We ran GGA-PBE on the calcium iron phosphide CaFe2P2 (I4/mmm, no. 139) and found that its unit cell volume (Z = 2) is 145.5 Å³ and its volume per atom is 14.55 Å³.
We ran BEEF-vdW on SiGeSb2Se6 (R3, no. 146) and found that its unit cell volume (hexagonal axes) is 893.0 Å³, its number of formula units Z is 3 and its volume per atom is 29.77 Å³.
When Si2O3H2 (R-3) is calculated with PET-OMAD-S+D3(BJ) (machine-learned potential), the unit cell volume (hexagonal axes) is 969.6 Å³ and the number of atoms in the cell is 84.
We ran GGA-PBEsol on the La-In compound LaIn3 (Pm-3m, no. 221) and found that its unit cell volume (Z = 1) is 103.5 Å³ and its volume per atom is 25.87 Å³.
We ran r²SCAN on SrYAgSeS2 (Cmcm, no. 63) and found that its unit cell volume is 585.6 Å³ and its number of atoms in the cell is 24.
We ran r²SCAN on ZrGeTe3Se (P21/m, no. 11) and found that its unit cell volume is 371.3 Å³ and its number of formula units Z is 2.
When the magnesium zinc sulfide MgZn3S4 (Pmc21, no. 26) is calculated with SevenNet-l3i5+D3(BJ) (machine-learned potential), the unit cell volume (16 atoms) is 323.1 Å³.
When ZrCu2P2 (P-3m1) is calculated with r²SCAN, the unit cell volume (5 atoms) is 76.90 Å³.
We ran rev-vdW-DF2 on TiRe2S4Se2 (P3m1) and found that its unit cell volume is 179.4 Å³ and its number of atoms in the cell is 9.
When the Nb-Fe-Al compound Nb3Fe3Al2 (P63/mmc, no. 194) is calculated with r²SCAN, the unit cell volume is 703.2 Å³ and the number of formula units Z is 6.
We ran r2SCAN+rVV10 on the Li-Mg-Sn compound LiMgSn (P63/mmc, no. 194) and found that its unit cell volume is 123.8 Å³ and its number of atoms in the cell is 6.
We ran r2SCAN+rVV10 on Mo2O3 (P4/mbm) and found that its unit cell volume (Z = 4) is 265.0 Å³.
When the bismuth sulfide Bi4S5 (I4/m, no. 87) is calculated with r2SCAN+rVV10, the unit cell volume is 487.1 Å³ and the number of atoms in the cell is 18.
We ran GGA-PBEsol on the yttrium manganese nickel germanide YMnNiGe2 (I-4m2, no. 119) and found that its unit cell volume (10 atoms) is 161.8 Å³ and its volume per atom is 16.18 Å³.
We ran r²SCAN on Li3Mg4TaO8 (Cm) and found that its unit cell volume (32 atoms) is 295.0 Å³.
When the calcium copper oxide CaCu2O3 (Pmmn, no. 59) is calculated with PET-OMat-S (machine-learned potential), the unit cell volume (Z = 2) is 152.8 Å³.
When Pd3Pb4 (R-3m) is calculated with GGA-PBEsol, the unit cell volume (hexagonal axes, 21 atoms) is 482.2 Å³.
When GeSi3O8 (P3, no. 143) is calculated with PET-OMat-S+D3(BJ) (machine-learned potential), the unit cell volume is 193.3 Å³ and the number of atoms in the cell is 12.
When Zr2CH2 (P-3m1, no. 164) is calculated with r²SCAN, the unit cell volume is 53.55 Å³ and the number of formula units Z is 1.
We ran GGA-PBEsol on the zirconium titanium niobium nitride ZrTiNb2N4 (Pmm2, no. 25) and found that its unit cell volume (8 atoms) is 84.01 Å³.
We ran PBE0 on MgB2O4 (P21/c, no. 14) and found that its unit cell volume is 264.6 Å³, its number of formula units Z is 4 and its volume per atom is 9.450 Å³.
We ran GGA-PBEsol on the Pd-Ag compound Pd5Ag (P4/mmm, no. 123) and found that its unit cell volume (Z = 1) is 89.12 Å³.
When the lutetium tungsten oxide LuWO4 (Cmmm, no. 65) is calculated with GGA-PBEsol, the unit cell volume is 149.2 Å³, the number of formula units Z is 2 and the volume per atom is 12.43 Å³.
We ran GGA-PBEsol on the lanthanum silver oxide LaAg2O4 (I41/a, no. 88) and found that its unit cell volume (28 atoms) is 377.1 Å³ and its volume per atom is 13.47 Å³.